Simulation summary

compound  symmetry  case  theory  remark  result
IrNa6O6  #148  -  r2SCAN  -  highest spin moment in any atom-centred sphere 1.22 Bohr magnetons
AlN  -  substitutional Si impurity at the Al site neighboring a N interstitial  HSE06  the host may rearrange around Si_Al–N_i(-2)  spin magnetic moment in the -2 charge state 0 Bohr magnetons
Ag4RhMg5  #123  -  r2SCAN  -  first-neighbor distance r(Mg–Rh) 2.69 Å; first-neighbor distance r(Mg–Ag) 2.85 Å
K2SbCl5  #14  -  r2SCAN+rVV10  -  hole mass 6° off the a-axis 2.0 mₑ; hole effective mass at 6° from the normal to the ab plane 16 mₑ; effective hole mass parallel to b 24 mₑ
TmKTe2  #166  -  r2SCAN+rVV10  -  ab-plane effective electron mass 0.40 mₑ; electron m* (∥ c) 0.74 mₑ
SnAgCu  #71  -  r2SCAN  -  average QTAIM atomic volume of Cu 13.4 Å^3; average QTAIM atomic volume of Ag 18.9 Å^3; average QTAIM atomic volume of Sn 22.2 Å^3
Al2MnBa2O6  #166  -  r2SCAN+rVV10  -  mean atomic volume 15.0 Å³ per atom
YFeTeO6  P-31c  at 600 K  r2SCAN+U  -  lattice thermal conductivity κL of an individual 100 nm crystallite along the a axis 3.8 W/m-K; lattice thermal conductivity along the b axis within a single 100 nm grain 3.8 W/m-K; κL ∥ c (within one 100 nm grain) 3.2 W/m-K